| formula | space group | system | measured | method | remark | result |
|---|---|---|---|---|---|---|
| CaMn5I12 | C2/m | - | - | r2SCAN+U+rVV10 | - | ΔE_hull 7 meV atom⁻¹; D_calc 4.85 g/cm³; E_form (SOC) -0.990 eV atom⁻¹ |
| ScAlSi2 | P-3m1 | - | - | PET-OMat-S (machine-learned potential) | - | average volume per atom 17.9 Å³/atom |
| Sr₃Zn₂Bi₄ | C2/m, no. 12 | - | - | r2SCAN+rVV10 | - | R(450 nm) 50 %; R(550 nm) 44 %; R(633 nm) 43 %; R(650 nm) 44 % |
| Hf₆NbIn₅ | Cmmm, no. 65 | - | - | DFT-r2SCAN | - | number of electrons in occupied 5p states per In atom 2.3; mean energy of the filled indium 5p states measured from the Fermi level -2.92 eV |
| HfNi₄Pt | F-43m, no. 216 | - | - | DFT-r2SCAN | - | density of states at the Fermi level with spin-orbit coupling 0.65 per eV per atom; SOC-corrected cohesive energy 5.42 eV atom⁻¹ |
| brownmillerite-type Sr₂Fe₂O₅ | Ima2, no. 46 | - | formation enthalpy -509.6 kcal/mol (298 K) | r2SCAN+U | - | formation energy -2.42 eV atom⁻¹ |
| Ba₂Ag₂TeSeF₂ | P4mm, no. 99 | - | - | DFT-r2SCAN | - | K0 49 GPa |
| Ti₂Ni₂AlBi | I-42d, no. 122 | Sn-for-Bi substitution (Sn_Bi), in the growth that favours it most | - | r2SCAN with HSE06 band edges | - | defect formation energy ΔHD,q (q = 0, EF = EV) 0.62 eV; defect formation energy ΔHD,q (q = -1, EF = EV) 0.64 eV |
| CdHg3Se4 | Pmn21 | Te substituting for Se (site 1 of 3), 1 in 16 | - | DFT-r2SCAN | - | substitution energy E_sub 0.25 eV |
| Ba₂GaSnS₅ | Cmc2₁, no. 36 | - | - | r2SCAN+rVV10 | metallic, and in good metals electrons carry most of the heat | bulk modulus divided by modulus of rigidity 2.48; longitudinal wave speed cL 4.04 km/s; S-wave velocity VS 2.07 km/s; average sound speed v_avg 2.32 km/s; T_Debye 234 K; lower limit of lattice thermal conductivity 0.52 W/mK |
| Sc₃S₄ | C2/m, no. 12 | - | - | DFT-r2SCAN | - | D_calc 3.04 g/cm³; energy relative to competing phases 45 meV atom⁻¹; cohesive energy (E_coh) 5.59 eV atom⁻¹; electronic density of states at the Fermi level N(EF) 0.38 per eV per atom |
| Sr2MnTeO6 | P21/c | - | - | r2SCAN+U | - | splitting between the top valence band and the next same-spin band 0.62 eV |
| CuNiPuO₆ | P4₂nm, no. 102 | - | - | r2SCAN+U | - | formation energy -1.64 eV atom⁻¹ |
| ordered Sn₀.₇₅Si₀.₂₅ | Pmma, no. 51 | - | - | DFT-PBEsol | - | average volume per atom 30.7 Å³/atom |
| L10 CoPt | P4/mmm, no. 123 | - | - | DFT-r2SCAN | - | K0 230 GPa |
| AgInSn | P2/m | - | - | DFT-PBEsol | - | longitudinal sound speed in the polycrystalline material 3.226 km/s; polycrystalline shear wave velocity 1.487 km/s; Debye temperature from elastic constants 176.8 K |
| Li₂PtGe₂ | I4₁/amd, no. 141 | - | - | DFT-r2SCAN | - | shear modulus 35 GPa; Young modulus 92 GPa |
| WTe₃Se₈ | R-3m, no. 166 | at 2 GPa | - | r2SCAN+rVV10 | - | a-axis length 7.813 angstrom; unit-cell parameter c 17.47 angstrom; D_calc 6.465 g/cm³; mean NN distance 2.634 angstrom; min. Te–1NN distance 2.790 angstrom; longest center-to-vertex distance in the Te coordination polyhedron 2.791 angstrom |
| NaLaGa₄S₈ | Fddd, no. 70 | N-for-S substitution (N_S), site 32h at 0.0 0.34 0.5, in the growth that favours it most | - | r2SCAN with HSE06 band edges | - | formation energy with the Fermi level at midgap 1.96 eV |
| YCo₃B₂ | P6/mmm, no. 191 | - | - | DFT-r2SCAN | - | shear modulus 139 GPa; Young modulus 340 GPa; Poisson's ratio σ 0.23; D_calc 7.40 g/cm³; bulk modulus 206 GPa; elastic anisotropy index Aᵁ 0.09 |
| amorphous LaAlO₃ | - | Y-for-La substitution (Y_La), mean over sites, Fermi level at the valence band's top, against hcp Y and double hcp La | - | DFT-r2SCAN | the same calculation in HSE06 failed its lab check; a learned potential made the glass | defect formation energy E_f in the +1 charge state -0.29 eV; defect formation energy E_f in the 0 charge state -0.09 eV; defect formation energy E_f in the -1 charge state 3.94 eV |
| Na₂Zr(OH)₆ | P-3, no. 147 | - | - | r2SCAN+rVV10 | - | calculated energy band gap 5.68 eV |
| NbTa2W5 | Pm | - | - | DFT-r2SCAN | - | D_calc 17.25 g/cm³; mean NN distance 2.760 angstrom; a-axis length 5.546 angstrom; b 4.530 angstrom; unit-cell parameter c 5.581 angstrom; conventional unit cell angle β 109.4 degrees |
| Pr₂ZrO₂ | I4/mmm, no. 139 | - | - | DFT-r2SCAN | doubtful: it relaxed to a cell whose proportions differ from the given one's by over 8% | net magnetization 1.58 μ_B/atom |
| TiRh3 on AlP(110) | - | - | - | r2SCAN with HSE06 band edges | this method failed its lab check | ΦBn 0.79 eV; ΦBp 1.46 eV |
| CaMg2SbAs | P3m1 | - | - | r2SCAN + SOC | The undoped crystal's own electrons and holes change the coefficient by 10 μV/K or more up to 10¹⁸ per cm³ at 900 K, and the second set's often at heavier doping and lower temperature too. Those values hang on the gap, and on giving electrons and holes the same relaxation time. r2SCAN usually makes a gap too narrow. HSE06 gives these bands a gap of 1.36 eV | undoped Seebeck coefficient α at 600 K (scattering rate ∝ DOS) 471 μV/K; undoped Seebeck coefficient α at 900 K (scattering rate ∝ DOS) 221 μV/K |
| MgIn₄Bi₂ | Cmmm, no. 65 | - | - | r2SCAN+rVV10 | - | absolute value of eQV_zz/h at the bismuth nucleus 432 MHz; frequency of the uppermost Bi NQR line 71.9 MHz |
| Rb₂CeNp₂S₆ | C2/m, no. 12 | - | - | r2SCAN+rVV10 | - | effective density of states at the valence band edge at 300 K 6.7e+20 per cm³; splitting between the top valence band and the next same-spin band 0.00 eV; energy separation between the spin-up and spin-down valence-band maxima 1.72 eV |
| AlSbO₃ | R-3, no. 148 | - | - | r2SCAN+rVV10 | - | K0 49 GPa |
| (110)-oriented Y₃AlN surface | Cmcm, no. 63 | 6.8 Å film | - | DFT-HSE06 | doubtful: it includes the strain energy of another functional's geometry | surface energy σ 1.09 J m⁻² |
| Mg₅In₄Sn | P4/mmm, no. 123 | - | - | DFT-r2SCAN | - | R(450 nm) 82 %; R(550 nm) 85 %; R(633 nm) 80 %; R(650 nm) 78 % |
| FePd₆Cu | P4/mmm, no. 123 | - | - | DFT-r2SCAN | metallic, and in good metals electrons carry most of the heat | Wiedemann–Franz estimate of the electron thermal conductivity in PBEsol at 300 K 120 W/mK; bulk modulus divided by modulus of rigidity 3.11; longitudinal wave speed cL 4.84 km/s; S-wave velocity VS 2.29 km/s; average sound speed v_avg 2.58 km/s; T_Debye 317 K; lower limit of lattice thermal conductivity 0.89 W/mK |